- Ca2FeNpO6 (space group P-1): r2SCAN+U hole eff. mass (3° from [101]) 2.7 m_e, hole eff. mass (3° from [110]) 4.1 m_e
- Cu4Ag2Al9 (space group C2/m): r2SCAN meta-GGA lattice constant a 4.729 Å, lattice constant b 13.38 Å, lattice parameter c 6.973 Å, ρ_calc 5.376 g/cc, average distance from each atom to its closest neighbor 2.611 Å, β (conventional cell) 93.68 degrees